Calculated properties

With r2SCAN meta-GGA, we obtain for MgVPd2 (P4/mmm) an electrons per atom (filled shells, V 3d) of 3.8, a band centre from the Fermi level (filled shells, V 3d) of -1.59 eV, an electrons per atom (filled shells, Pd 4d) of 9.4 and a band centre from the Fermi level (filled shells, Pd 4d) of -3.46 eV.
With r2SCAN+U, we obtain for Ta<sub>2</sub>CrO<sub>5</sub>N (Cm) an electrons per atom (filled shells, N 2p) of 4.1 and a band centre from the valence band top (filled shells, N 2p) of -2.18 eV.
Calculations on Na2LiPuBr6 (R3) with r2SCAN+U yield an electrons per atom (filled shells, Pu 6d) of 1.9, an electrons per atom (filled shells, Pu 5f) of 5.2, a band centre from the valence band top (filled shells, Pu 5f) of -0.56 eV, an electrons per atom (filled shells, Br 4p) of 5.5 and a band centre from the valence band top (filled shells, Br 4p) of -1.96 eV.
Calculations on C<sub>44</sub>H<sub>32</sub>O<sub>2</sub>P<sub>2</sub> (C2) with r2SCAN+rVV10 yield an electrons per atom (filled shells, C 2p) of 2.9, a band centre from the valence band top (filled shells, C 2p) of -4.83 eV, an electrons per atom (filled shells, H 1s) of 0.7, a band centre from the valence band top (filled shells, H 1s) of -5.94 eV, an electrons per atom (filled shells, P 3p) of 2.4 and a band centre from the valence band top (filled shells, P 3p) of -3.40 eV.
Calculations on ordered Zr<sub>0.5</sub>Ti<sub>0.5</sub>Te<sub>2</sub> (C2/m) with r2SCAN+rVV10 yield an electrons per atom (filled shells, Zr 4d) of 2.9, an electrons per atom (filled shells, Ti 3d) of 2.8, a band centre from the Fermi level (filled shells, Ti 3d) of -2.39 eV, an electrons per atom (filled shells, Te 5s) of 1.8, a band centre from the Fermi level (filled shells, Te 5s) of -11.15 eV and an electrons per atom (filled shells, Te 5p) of 4.4.
With r2SCAN meta-GGA, we obtain for Ta2Co2Zn (P4/mbm) an electrons per atom (filled shells, Ta 5d) of 4.3, a band centre from the Fermi level (filled shells, Ta 5d) of -2.78 eV, an electrons per atom (filled shells, Co 3d) of 7.9, a band centre from the Fermi level (filled shells, Co 3d) of -2.29 eV, an electrons per atom (filled shells, Zn 3d) of 9.9 and a band centre from the Fermi level (filled shells, Zn 3d) of -7.25 eV.
Calculations on Ni<sub>6</sub>Ca<sub>3</sub>Ge<sub>2</sub> (Im-3m) with r2SCAN meta-GGA yield an electrons per atom (filled shells, Ni 3d) of 9.0, a band centre from the Fermi level (filled shells, Ni 3d) of -1.76 eV, an electrons per atom (filled shells, Ge 4s) of 1.6, a band centre from the Fermi level (filled shells, Ge 4s) of -9.42 eV, an electrons per atom (filled shells, Ge 4p) of 3.4 and a band centre from the Fermi level (filled shells, Ge 4p) of -3.74 eV.
With r2SCAN meta-GGA, we obtain for CoZrB<sub>4</sub> (Pbam) an electrons per atom (filled shells, Zr 4d) of 2.9, a band centre from the Fermi level (filled shells, Zr 4d) of -4.35 eV, an electrons per atom (filled shells, Co 3d) of 7.8, a band centre from the Fermi level (filled shells, Co 3d) of -2.62 eV, an electrons per atom (filled shells, B 2p) of 2.6 and a band centre from the Fermi level (filled shells, B 2p) of -5.56 eV.
With r2SCAN meta-GGA, we obtain for TcRb<sub>5</sub>O<sub>4</sub>F<sub>2</sub> (Amm2) an electrons per atom (filled shells, Rb 4p) of 6.0, a band centre from the valence band top (filled shells, Rb 4p) of -12.14 eV, an electrons per atom (filled shells, Tc 4d) of 4.7, a band centre from the valence band top (filled shells, Tc 4d) of -5.04 eV, an electrons per atom (filled shells, O 2p) of 5.0 and a band centre from the valence band top (filled shells, O 2p) of -4.31 eV.
With r2SCAN+rVV10, we obtain for NaCdInCl6 (P-31c) an electrons per atom (filled shells, Cd 4d) of 10, a band centre from the valence band top (filled shells, Cd 4d) of -6.26 eV, an electrons per atom (filled shells, In 5s) of 0.8, a band centre from the valence band top (filled shells, In 5s) of -5.94 eV, an electrons per atom (filled shells, In 5p) of 1.4 and an electrons per atom (filled shells, Cl 3p) of 5.6.
Calculations on C30H39N3O7 (P1) with r2SCAN+rVV10 yield an electrons per atom (filled shells, N 2p) of 3.6 and a band centre from the valence band top (filled shells, N 2p) of -4.83 eV.
Calculations on NbCoBa<sub>2</sub>O<sub>6</sub> (I4/mmm) with r2SCAN+U yield an electrons per atom (filled shells, Ba 5p) of 5.9, a band centre from the valence band top (filled shells, Ba 5p) of -10.21 eV, an electrons per atom (filled shells, Co 3d) of 6.8, a band centre from the valence band top (filled shells, Co 3d) of -4.69 eV, an electrons per atom (filled shells, Nb 4d) of 2.6 and a band centre from the valence band top (filled shells, Nb 4d) of -3.35 eV.
With r2SCAN meta-GGA, we obtain for Sm2Zn17 (R-3m) an electrons per atom (filled shells, Sm 5d) of 3.3, a band centre from the Fermi level (filled shells, Sm 5d) of -2.10 eV, an electrons per atom (filled shells, Zn 3d) of 10 and a band centre from the Fermi level (filled shells, Zn 3d) of -7.74 eV.
Calculations on RuAcO<sub>4</sub>Cl (C2/m) with r2SCAN meta-GGA yield an electrons per atom (filled shells, Cl 3p) of 5.4, a band centre from the valence band top (filled shells, Cl 3p) of -1.85 eV, an electrons per atom (filled shells, O 2p) of 4.6 and a band centre from the valence band top (filled shells, O 2p) of -3.85 eV.
Calculations on K<sub>5</sub>As<sub>3</sub>O<sub>10</sub> (P2<sub>1</sub>2<sub>1</sub>2<sub>1</sub>) with r2SCAN meta-GGA yield an electrons per atom (filled shells, O 2p) of 5.0 and a band centre from the valence band top (filled shells, O 2p) of -1.88 eV.
Calculations on Sb<sub>3</sub>AsS<sub>6</sub> (Cmc2<sub>1</sub>) with r2SCAN+rVV10 yield an electrons per atom (filled shells, S 3p) of 4.6 and a band centre from the valence band top (filled shells, S 3p) of -2.45 eV.
Calculations on Li2GaAlSi2O8·2H2O (P2_1, monoclinic) with r2SCAN meta-GGA yield an electrons per atom (filled shells, Ga 4s) of 0.5, a band centre from the valence band top (filled shells, Ga 4s) of -5.99 eV, an electrons per atom (filled shells, Ga 4p) of 0.8, a band centre from the valence band top (filled shells, Ga 4p) of -3.46 eV, an electrons per atom (filled shells, Al 3p) of 0.7 and a band centre from the valence band top (filled shells, Al 3p) of -3.36 eV.
Calculations on HfMnIr2 (Pmmm) with r2SCAN meta-GGA yield an electrons per atom (filled shells, Hf 5d) of 3.0, a band centre from the Fermi level (filled shells, Hf 5d) of -3.33 eV, an electrons per atom (filled shells, Mn 3d) of 5.5, a band centre from the Fermi level (filled shells, Mn 3d) of -3.05 eV, an electrons per atom (filled shells, Ir 5d) of 8.1 and a band centre from the Fermi level (filled shells, Ir 5d) of -3.01 eV.
With r2SCAN+rVV10, we obtain for C<sub>15</sub>H<sub>23</sub>NO<sub>5</sub> (P1) an electrons per atom (filled shells, N 2p) of 3.7 and a band centre from the valence band top (filled shells, N 2p) of -6.77 eV.
Calculations on La2NiSb2 (P63/mmc) with r2SCAN+rVV10 yield an electrons per atom (filled shells, La 5d) of 2.1, an electrons per atom (filled shells, La 4f) of 0.2, a band centre from the Fermi level (filled shells, La 4f) of -1.44 eV, an electrons per atom (filled shells, Ni 3d) of 9.0, a band centre from the Fermi level (filled shells, Ni 3d) of -1.30 eV and an electrons per atom (filled shells, Sb 5s) of 1.5.
Calculations on C35H24N2O14Rh2 (P-1) with r2SCAN+rVV10 yield an electrons per atom (filled shells, C 2p) of 2.5, a band centre from the valence band top (filled shells, C 2p) of -5.93 eV, an electrons per atom (filled shells, O 2p) of 4.5 and a band centre from the valence band top (filled shells, O 2p) of -6.05 eV.
Calculations on Cd<sub>2</sub>Li<sub>3</sub>Cl<sub>7</sub> (Cmc2<sub>1</sub>) with r2SCAN meta-GGA yield an electrons per atom (filled shells, Cd 4d) of 10, a band centre from the valence band top (filled shells, Cd 4d) of -6.54 eV, an electrons per atom (filled shells, Cl 3p) of 5.7 and a band centre from the valence band top (filled shells, Cl 3p) of -1.40 eV.
Calculations on Ir<sub>4</sub>La<sub>2</sub>Ge<sub>3</sub>P (P-4m2) with r2SCAN meta-GGA yield an electrons per atom (filled shells, Ge 4s) of 1.4, a band centre from the Fermi level (filled shells, Ge 4s) of -9.48 eV, an electrons per atom (filled shells, Ge 4p) of 2.8, a band centre from the Fermi level (filled shells, Ge 4p) of -4.01 eV, an electrons per atom (filled shells, P 3p) of 3.5 and a band centre from the Fermi level (filled shells, P 3p) of -4.63 eV.
Calculations on LaCuZnAl2 (Imm2) with r2SCAN meta-GGA yield an electrons per atom (filled shells, Zn 3d) of 9.9, a band centre from the Fermi level (filled shells, Zn 3d) of -7.20 eV, an electrons per atom (filled shells, Al 3p) of 2.5 and a band centre from the Fermi level (filled shells, Al 3p) of -2.62 eV.
With r2SCAN meta-GGA, we obtain for TlOsS<sub>2</sub>O<sub>8</sub> (C2/m) an electrons per atom (filled shells, S 3p) of 1.2, a band centre from the valence band top (filled shells, S 3p) of -8.92 eV, an electrons per atom (filled shells, O 2p) of 4.6 and a band centre from the valence band top (filled shells, O 2p) of -5.62 eV.
Calculations on CdHg<sub>2</sub>Te<sub>2</sub>S (Cmc2<sub>1</sub>) with r2SCAN+rVV10 yield an electrons per atom (filled shells, Te 5p) of 4.9, a band centre from the valence band top (filled shells, Te 5p) of -2.13 eV, an electrons per atom (filled shells, S 3p) of 5.1 and a band centre from the valence band top (filled shells, S 3p) of -2.88 eV.
With r2SCAN meta-GGA, we obtain for zircon-type CrEuO<sub>4</sub> an electrons per atom (filled shells, Eu 5d) of 1.0, a band centre from the Fermi level (filled shells, Eu 5d) of -5.12 eV, an electrons per atom (filled shells, Eu 4f) of 6.5, a band centre from the Fermi level (filled shells, Eu 4f) of -0.49 eV, an electrons per atom (filled shells, Cr 3d) of 3.9 and a band centre from the Fermi level (filled shells, Cr 3d) of -5.93 eV.
Calculations on C<sub>10</sub>H<sub>16</sub>N<sub>2</sub>O<sub>8</sub> (P-1) with r2SCAN+rVV10 yield an electrons per atom (filled shells, C 2p) of 2.5, a band centre from the valence band top (filled shells, C 2p) of -4.77 eV, an electrons per atom (filled shells, H 1s) of 0.6, a band centre from the valence band top (filled shells, H 1s) of -5.73 eV, an electrons per atom (filled shells, O 2p) of 4.7 and a band centre from the valence band top (filled shells, O 2p) of -2.76 eV.
With r2SCAN meta-GGA, we obtain for K<sub>6</sub>O<sub>5</sub>AsCl (F-43m) an electrons per atom (filled shells, O 2p) of 5.1, a band centre from the valence band top (filled shells, O 2p) of -2.38 eV, an electrons per atom (filled shells, Cl 3p) of 5.8 and a band centre from the valence band top (filled shells, Cl 3p) of -3.03 eV.
Calculations on Au<sub>2</sub>GeV<sub>2</sub>Se<sub>4</sub> (P2<sub>1</sub>/c) with r2SCAN+rVV10 yield an electrons per atom (filled shells, Au 5d) of 9.6, a band centre from the Fermi level (filled shells, Au 5d) of -4.65 eV, an electrons per atom (filled shells, Ge 4s) of 1.7, a band centre from the Fermi level (filled shells, Ge 4s) of -8.39 eV, an electrons per atom (filled shells, Ge 4p) of 2.7 and a band centre from the Fermi level (filled shells, Ge 4p) of -4.08 eV.
With r2SCAN meta-GGA, we obtain for Sc<sub>2</sub>SbS (R-3m) an electrons per atom (filled shells, Sc 3d) of 1.9, a band centre from the Fermi level (filled shells, Sc 3d) of -2.93 eV, an electrons per atom (filled shells, Sb 5s) of 1.6, a band centre from the Fermi level (filled shells, Sb 5s) of -9.82 eV, an electrons per atom (filled shells, Sb 5p) of 4.0 and a band centre from the Fermi level (filled shells, Sb 5p) of -2.86 eV.
Calculations on IrTa<sub>2</sub>Ti (Ama2) with r2SCAN meta-GGA yield an electrons per atom (filled shells, Ti 3d) of 2.9, a band centre from the Fermi level (filled shells, Ti 3d) of -1.63 eV, an electrons per atom (filled shells, Ta 5d) of 4.1, a band centre from the Fermi level (filled shells, Ta 5d) of -2.29 eV, an electrons per atom (filled shells, Ir 5d) of 7.8 and a band centre from the Fermi level (filled shells, Ir 5d) of -3.48 eV.